Compound, Symmetry, Method, Result
GaAl3N4, Cm, HSE06 hybrid DFT, unit-cell volume (16 atoms) 170.1 Å³
AlHfBO5, P212121, r2SCAN meta-GGA, unit-cell volume (Z = 4) 285.1 Å³
Al3In2N2Sb3, Cm, r2SCAN meta-GGA, unit-cell volume 451.0 Å³; number of formula units Z 2; volume per atom 22.55 Å³
LiNbO3-type FeScO3, #161, r2SCAN+U, "unit-cell volume (hexagonal axes, Z = 6) 326.4 Å³"
TaSiC2, P3m1, r2SCAN+D3(BJ)-ATM, unit-cell volume (8 atoms) 97.44 Å³
Ag5In4, P-1, r2SCAN meta-GGA, unit-cell volume (9 atoms) 181.0 Å³
ScIrS3 (scandium iridium sulfide), #14, r2SCAN+rVV10, unit-cell volume 355.6 Å³; number of atoms in the cell 20
TiW2RuN4 (titanium tungsten ruthenium nitride), #164, r2SCAN+SOC, unit-cell volume 79.63 Å³; number of formula units Z 1